Simulation summary

We ran r2SCAN+SOC on Hf3Mn2Au (P4/mmm, No. 123) and found that its magnetic anisotropy constant is 5.07 MJ/m³ and its magnetic anisotropy energy is 1.7 meV per magnetic atom.
When NaMnSi2O6 (C2/c, No. 15) is calculated with r2SCAN+SOC, the magnetic anisotropy constant is 1.13 MJ/m³, the magnetic anisotropy energy is 0.75 meV per magnetic atom, the magnetic anisotropy field is 6.5 T, the magnetic hardness parameter is 2.72, the bound on the energy product is 38 kJ/m³ and the spin magnetisation is 0.44 T.
When MnPd12Pt3 (P4/mmm) is calculated with r2SCAN+SOC, the magnetic anisotropy constant is -0.39 MJ/m³, the magnetic anisotropy energy is -0.58 meV per magnetic atom and the spin magnetisation is 0.42 T.
We ran r2SCAN+SOC on LaFe2Al9 (P6/mmm, No. 191) and found that its magnetic anisotropy constant is 0.075 MJ/m³ and its magnetic anisotropy energy is 0.049 meV per magnetic atom.
When Y2RhPt9 (P4/mmm) is calculated with r2SCAN+SOC, the magnetic anisotropy constant is -2.39 MJ/m³, the magnetic anisotropy energy is -3.0 meV per magnetic atom and the spin magnetisation is 0.17 T.
We ran r2SCAN+SOC on LaFe2GeN (Cmcm, No. 63) and found that its magnetic anisotropy constant is 1.59 MJ/m³ and its magnetic anisotropy energy is 0.38 meV per magnetic atom.
When NiRhIr (C2/m) is calculated with r2SCAN+SOC, the magnetic anisotropy constant is 1.15 MJ/m³, the magnetic anisotropy energy is 0.14 meV per magnetic atom, the magnetic anisotropy field is 9.3 T, the magnetic hardness parameter is 3.89, the bound on the energy product is 19 kJ/m³ and the spin magnetisation is 0.31 T.